PET-OMAD-S (machine-learned potential) run on B6 Mo1 Nb2 [R-3m] finished: unit-cell volume (hexagonal axes) = 241.4 Å³, number of formula units Z = 3
MACE-MPA-0 (machine-learned potential) run on Al1 Ga1 Hf2 Rh2 [P-6m2] finished: cell volume V = 100.7 Å³, number of formula units Z = 1
r2SCAN run on Rh4Ni [C2/m] (remark: doubtful) finished: unit cell volume = 132.2 Å³, number of atoms in the cell = 10
MACE-MPA-0 (machine-learned potential) run on Br6 Cs1 Mn1 Y1 [P312] finished: volume of the unit cell (Z = 1) = 378.9 Å³